Calculated properties

r²SCAN+rVV10 gives perovskite YScO3 a net magnetic moment of 0.00 μB per formula unit.

r²SCAN predicts that the strontium mercury osmium oxide Sr2HgOsO6 [R3] has a total magnetic moment of 0.00 μB per formula unit.

r²SCAN+U gives the cobalt thorium vanadium oxide CoThV2O8 [I-4m2] (remark: the magnetic order is undecided) a total spin moment of 3.0 μB per formula unit.

r²SCAN+rVV10 predicts that Tl4TaS4I [P63] has a net magnetic moment per f.u. of 0.00 Bohr magnetons.

PBEsol+SOC predicts that UPb intermetallic [Pm-3m] (remark: another spin order may be lower) has a total magnetic moment per formula unit of 3.01 μB.

MGGAC gives CrPt6Cu intermetallic [Fm-3m] (remark: other calculations of this phase find no net moment) a magnetic moment of 3.53 μB per formula unit.

HSE predicts that UNiGa5 [P4/mmm] (remark: not the ground state) has a net magnetic moment per f.u. of 2.01 Bohr magnetons.

r²SCAN predicts that the silver chromium fluoride Ag26CrF27 [Fm-3m] (remark: the magnetic order is undecided) has a total magnetic moment of 3.00 μB/formula unit.

r²SCAN predicts that the iron iridium boride FeIr10B3 [Fm-3m] has a net moment of 3.27 μB/formula unit.

r²SCAN predicts that the strontium iridium oxide Sr2IrO5 [Pnma] has a total spin moment per formula unit of 0.00 μB.

r²SCAN predicts that CePd2Ga2 [P4/nmm] (remark: other calculations of this phase find no net moment) has a total magnetic moment of 0.99 μB/formula unit.

HSE gives the silver tungsten oxide Ag2WO4 [Pnnm] a total spin moment per formula unit of 0.00 μB.

r²SCAN gives the sodium gold zirconium oxide NaAu3Zr2O6 [C2/m] a net magnetic moment of 0.00 μB per formula unit.

r²SCAN gives Ti2Ni4Pd5Al intermetallic [P4/mmm] a net magnetic moment of 0.00 μB/formula unit.

r²SCAN gives the calcium iridium palladium phosphide Ca2IrPdP2 [Pmc21] a magnetic moment per formula unit of 0.00 μB.

PBEsol+SOC predicts that BaMg2LaMn intermetallic [P4/mmm] (remark: another spin order may be lower) has a net magnetic moment of 1.52 μB/formula unit.

PBEsol+SOC gives Y2FeO4 [I4/mmm] (remark: another spin order may be lower) a magnetic moment of 2.51 μB/formula unit.

r²SCAN+rVV10 gives the thallium titanium oxide Tl4TiO4 [P21/c] a magnetic moment per formula unit of 0.00 μB.

GGA-PBE predicts that the chromium oxide CrO2 [Pmmn] has a total spin moment of 2.00 μB per formula unit.

r²SCAN+rVV10 predicts that BiCdO2Br [P4mm] has a magnetic moment per formula unit of 0.00 μB.

r²SCAN+SOC gives CrCoPd6 intermetallic [P4/mmm] (remark: not the ground state) a net magnetic moment per f.u. of 6.30 Bohr magnetons.

LDA gives VFe3 [Pm-3m] (remark: another spin order may be lower) a net magnetic moment of 2.01 μB/formula unit.

rVV10 predicts that CoCuCrS4 [P222] (remark: another spin order may be lower) has a magnetic moment of 1.97 μB/formula unit.

r²SCAN predicts that the strontium magnesium tantalum oxide Sr3MgTa2O9 [P-3m1] has a net moment per formula unit of 0.00 μB.